{"formula": "cesium rubidium aluminum fluoride (CsRb2AlF6)", "sg": "#166", "xc": "r2SCAN", "nearest-neighbour bond length d(Al–F) [Å]": 1.82, "nearest-neighbour bond length d(Rb–F) [Å]": 2.81, "nearest-neighbour bond length d(Cs–F) [Å]": 2.92}
{"formula": "thallium technetium fluoride (Tl3TcF7)", "sg": "#8", "xc": "r2SCAN+rVV10", "nearest-neighbour bond length d(Tc–F) [Å]": 1.93, "nearest-neighbour bond length d(Tl–F) [Å]": 2.35}
{"formula": "titanium iron germanide (Ti6FeGe2)", "sg": "#189", "xc": "r2SCAN", "nearest-neighbour bond length d(Ti–Fe) [Å]": 2.39, "nearest-neighbour bond length d(Ti–Ge) [Å]": 2.70}
{"formula": "lanthanum tin bismuth nitride (La4SnBiN)", "sg": "#63", "xc": "r2SCAN+rVV10", "nearest-neighbour bond length d(La–N) [Å]": 2.40, "nearest-neighbour bond length d(La–Sn) [Å]": 3.26, "nearest-neighbour bond length d(La–Bi) [Å]": 3.46}
{"formula": "potassium cerium magnesium sulfide (K3Ce3MgS8)", "sg": "#166", "xc": "r2SCAN+rVV10", "nearest-neighbour bond length d(Mg–S) [Å]": 2.69, "nearest-neighbour bond length d(Ce–S) [Å]": 2.75, "nearest-neighbour bond length d(K–S) [Å]": 3.16}
{"formula": "intermetallic Ca2Cu3Al2", "sg": "#12", "xc": "r2SCAN", "nearest-neighbour bond length d(Cu–Al) [Å]": 2.46, "nearest-neighbour bond length d(Ca–Cu) [Å]": 2.96}
{"formula": "C16H14CoN4O2S2", "sg": "#2", "xc": "r2SCAN+rVV10", "nearest-neighbour bond length d(C–H) [Å]": 1.08, "nearest-neighbour bond length d(C–N) [Å]": 1.17, "nearest-neighbour bond length d(C–O) [Å]": 1.22, "nearest-neighbour C–C distance [Å]": 1.38, "nearest-neighbour bond length d(C–S) [Å]": 1.63, "nearest-neighbour bond length d(Co–N) [Å]": 2.02}
{"formula": "lanthanum rhodium antimonide (La4RhSb)", "sg": "#15", "xc": "r2SCAN", "nearest-neighbour bond length d(La–Rh) [Å]": 2.79, "nearest-neighbour bond length d(La–Sb) [Å]": 3.33, "nearest-neighbour La–La distance [Å]": 3.34}
{"formula": "Eu3ReO6(BO3)", "sg": "#173", "xc": "r2SCAN", "nearest-neighbour bond length d(B–O) [Å]": 1.37, "nearest-neighbour bond length d(Re–O) [Å]": 1.84, "nearest-neighbour bond length d(Eu–O) [Å]": 2.36}
{"formula": "Y2O2Te", "sg": "#70", "xc": "r2SCAN", "nearest-neighbour bond length d(Y–O) [Å]": 2.28, "nearest-neighbour bond length d(Y–Te) [Å]": 3.22}
{"formula": "La4BiTe2Se", "sg": "P2/m", "xc": "r2SCAN+rVV10", "nearest-neighbour bond length d(La–Se) [Å]": 3.09, "nearest-neighbour bond length d(La–Te) [Å]": 3.20, "nearest-neighbour bond length d(La–Bi) [Å]": 3.22}
{"formula": "barium lutetium ruthenium oxide (Ba3LuRu2O9)", "sg": "#194", "xc": "r2SCAN", "nearest-neighbour bond length d(Ru–O) [Å]": 1.94, "nearest-neighbour bond length d(Lu–O) [Å]": 2.17, "nearest-neighbour bond length d(Ba–O) [Å]": 2.86}
{"formula": "C14H13N3O4S2", "sg": "P-1", "xc": "r2SCAN+rVV10", "nearest-neighbour bond length d(H–O) [Å]": 1.00, "nearest-neighbour bond length d(H–N) [Å]": 1.02, "nearest-neighbour bond length d(C–H) [Å]": 1.08, "nearest-neighbour bond length d(C–O) [Å]": 1.26, "nearest-neighbour bond length d(C–N) [Å]": 1.30, "nearest-neighbour C–C distance [Å]": 1.36}
{"formula": "lanthanum palladium aluminum silicide (LaPd2Al4Si)", "sg": "#129", "xc": "r2SCAN", "nearest-neighbour bond length d(Pd–Si) [Å]": 2.43, "nearest-neighbour bond length d(Pd–Al) [Å]": 2.55, "nearest-neighbour bond length d(La–Pd) [Å]": 3.23}
{"formula": "C13H18N2O", "sg": "#4", "xc": "r2SCAN+rVV10", "nearest-neighbour bond length d(H–N) [Å]": 1.01, "nearest-neighbour bond length d(C–H) [Å]": 1.08, "nearest-neighbour bond length d(C–O) [Å]": 1.23, "nearest-neighbour C–C distance [Å]": 1.39}
{"formula": "C13H13N3OS", "sg": "#4", "xc": "r2SCAN+rVV10", "nearest-neighbour bond length d(H–O) [Å]": 1.00, "nearest-neighbour bond length d(H–N) [Å]": 1.01, "nearest-neighbour bond length d(C–H) [Å]": 1.08, "nearest-neighbour bond length d(C–N) [Å]": 1.30, "nearest-neighbour bond length d(C–O) [Å]": 1.34, "nearest-neighbour N–N distance [Å]": 1.36}
{"formula": "sodium silver cadmium sulfide (NaAgCdS2)", "sg": "#156", "xc": "r2SCAN", "nearest-neighbour bond length d(Ag–S) [Å]": 2.50, "nearest-neighbour bond length d(Cd–S) [Å]": 2.59, "nearest-neighbour bond length d(Na–S) [Å]": 2.94}
{"formula": "intermetallic Sc2MoNi9", "sg": "#123", "xc": "r2SCAN", "nearest-neighbour bond length d(Mo–Ni) [Å]": 2.50, "nearest-neighbour Ni–Ni distance [Å]": 2.50, "nearest-neighbour bond length d(Sc–Ni) [Å]": 2.56}
{"formula": "lanthanum copper germanide (LaCuGe2)", "sg": "#63", "xc": "r2SCAN", "nearest-neighbour bond length d(Cu–Ge) [Å]": 2.39, "nearest-neighbour bond length d(La–Ge) [Å]": 3.24}
{"formula": "iron pyrite (FeS2)", "xc": "r2SCAN", "nearest-neighbour S–S distance [Å]": 2.15, "nearest-neighbour bond length d(Fe–S) [Å]": 2.26}
{"formula": "Hg2O(NO3)", "sg": "#14", "xc": "r2SCAN+rVV10", "nearest-neighbour bond length d(N–O) [Å]": 1.24, "nearest-neighbour bond length d(Hg–O) [Å]": 2.05}
{"formula": "CaCu3Ga2Nb2O12", "sg": "#201", "xc": "r2SCAN+U", "nearest-neighbour bond length d(Cu–O) [Å]": 1.97, "nearest-neighbour bond length d(Ga–O) [Å]": 1.98, "nearest-neighbour bond length d(Nb–O) [Å]": 1.99, "nearest-neighbour bond length d(Ca–O) [Å]": 2.62}
{"formula": "cesium rubidium vanadium fluoride (Cs3Rb2VF9)", "sg": "#2", "xc": "r2SCAN+U", "nearest-neighbour bond length d(V–F) [Å]": 1.84, "nearest-neighbour bond length d(Rb–F) [Å]": 2.63, "nearest-neighbour bond length d(Cs–F) [Å]": 2.85}
{"formula": "intermetallic CaLaIn2", "sg": "#139", "xc": "r2SCAN", "nearest-neighbour In–In distance [Å]": 3.06, "nearest-neighbour bond length d(Ca–In) [Å]": 3.43, "nearest-neighbour bond length d(La–In) [Å]": 3.43}